intermetallic ScHf3Pd4 in Pm was studied in r2SCAN, where its calculated E_gap with SO coupling equals 0.00 eV. A random alloy of BP0.246As0.754 in F-43m was studied in HSE06, where its calculated E_gap with SO coupling equals 1.78 eV and its calculated bowing parameter b of the energy gap equals 0.18 eV. Within HSE06, a random alloy of Ga1.25As0.75O3 in C2/m (remark: The cell didn't keep the structure that is given, since its atoms moved up to 1.5 Å from their sites, so its values are those of a distorted form) is found to have a calculated E_gap with SO coupling of 3.90 eV. Within r2SCAN+rVV10, cesium europium indium telluride (CsEuInTe3) in Cmcm is found to have a calculated E_gap with SO coupling of 0.00 eV. intermetallic CdSnBi2 in I-42d was studied in HSE06, where its calculated E_gap with SO coupling equals 0.00 eV. intermetallic SrLa2Au2 in P4/mbm was studied in r2SCAN, where its calculated E_gap with SO coupling equals 0.00 eV. V2CTe2 in P-3m1 was studied in HSE06, where its calculated E_gap with SO coupling equals 0.00 eV. lithium lead neptunium oxide (LiPbNp2O8) in C2/m was studied in r2SCAN, where its calculated E_gap with SO coupling equals 0.00 eV. Within HSE06, Sc2SbP in R-3m is found to have a calculated E_gap with SO coupling of 0.00 eV. Within r2SCAN, intermetallic Sr2Au6Zn3 in R-3c is found to have a calculated E_gap with SO coupling of 0.00 eV. Within r2SCAN+rVV10, Ba2LaTe3 in P-3m1 is found to have a calculated E_gap with SO coupling of 0.00 eV. Hf10FeSb5 in I422 was studied in r2SCAN, where its calculated E_gap with SO coupling equals 0.00 eV. Within r2SCAN, NpMoC2 in Pnma is found to have a calculated E_gap with SO coupling of 0.00 eV. intermetallic VNi4Pt4 in I4/mmm was studied in r2SCAN, where its calculated E_gap with SO coupling equals 0.00 eV. Within r2SCAN+rVV10, intermetallic SrCuBi in P63/mmc is found to have a calculated E_gap with SO coupling of 0.00 eV. Within HSE06, SrBi2Cu2O4Te2 in I4/mmm is found to have a calculated E_gap with SO coupling of 0.00 eV.